Calculated properties

* orthorhombic Cr3Ta3Li5 (Cmcm): PBE magnetic moment 0.00 μB per formula unit
* hexagonal ReMoS4 (P-6m2): rev-vdW-DF2 magnetic moment 0.38 μB per formula unit
* cubic CoRb2F6 (Fm-3m): r2SCAN magnetic moment 5.00 μB per formula unit
* trigonal ZrLi2F6 (P-31m): r2SCAN magnetic moment 0.00 μB per formula unit
* trigonal Er2CCl2 (P-3m1): mBEEF (remark: another spin order may be lower) magnetic moment 6.0 μB per formula unit
* tetragonal BiPt2Y3Pr2 (I-42m): r2SCAN (remark: 4f moments left out) magnetic moment 0.00 μB per formula unit
* C14 Laves phase Mg2Ba: r2SCAN magnetic moment 0.00 μB per formula unit
* orthorhombic Li6SiCl2 (Immm): r2SCAN magnetic moment 0.00 μB per formula unit
* cubic Tc2TiSb (Fm-3m): PBEsol magnetic moment 0.00 μB per formula unit
* FeCo2Al8 (Immm): r2SCAN magnetic moment 0.00 μB per formula unit
* trigonal CuSrLiF6 (P312): HSE06 magnetic moment 2.00 μB per formula unit
* cubic GdNaRb2H6 (Fm-3m): r2SCAN (remark: the magnetic order is undecided) magnetic moment 0.00 μB per formula unit
* Li2Ba4Cd3As6 (Cmcm): r2SCAN+rVV10 magnetic moment 0.00 μB per formula unit
* orthorhombic LuLaO3: HSE06 magnetic moment 0.00 μB per formula unit
* cubic Ni3LiO4 (Pm-3m): r2SCAN+U (remark: the magnetic order is undecided) magnetic moment 1.7 μB per formula unit
* Ruddlesden-Popper Fe2Sr3O7: r2SCAN (remark: the magnetic order is undecided) magnetic moment 0.00 μB per formula unit
* cubic Mn3Si (Pm-3m): r2SCAN magnetic moment 8.66 μB per formula unit
* rhombohedral VZnO3 (R-3): N12 (remark: another spin order may be lower) magnetic moment 1.0 μB per formula unit
* LiBiSe2 (R-3m): r2SCAN magnetic moment 0.00 μB per formula unit
* orthorhombic TiMg6O8 (Cmcm): r2SCAN magnetic moment 0.00 μB per formula unit
* FrCsSe2 (Imm2): r2SCAN magnetic moment 0.00 μB per formula unit
* monoclinic Fe12V5O30P (C2): r2SCAN+U magnetic moment 0.00 μB per formula unit
* MgEuPb (Pnma): PBE+U magnetic moment 0.00 μB per formula unit
* Mo12NiSi3 (Pmmm): PBE magnetic moment 0.00 μB per formula unit